First-principles data

compound, space group, method, electric field gradient Vzz at Cu [×10²¹ V/m²], η of the EFG at Cu, Cu NQCC (absolute value) [MHz], highest Cu NQR frequency [MHz], electric field gradient Vzz at Sn [×10²¹ V/m²], η of the EFG at Sn
Cu2PSn, #59, r2SCAN meta-GGA, 2.20, 0.96, 11.7, 6.71, 6.42, 0.67